Calculated properties

Ag4Ni2F9 (space group C2/c); r²SCAN+U; d(log moment)/d(log volume): 0.06; hydrostatic bulk modulus: 56.8 GPa